Calculated properties

Q: What does r2SCAN+U+rVV10 give for Mn$_{3}$Si$_{2}$O$_{9}$ in #8?
A: The volume of the unit cell (28 atoms) is 317.2 Å³.